Computed values

When Ag₂CdSiSeS₃ (Cm, monoclinic) is calculated with DFT (r2SCAN), the minimum direct band gap in r2SCAN (starting point of the model) is 1.35 eV.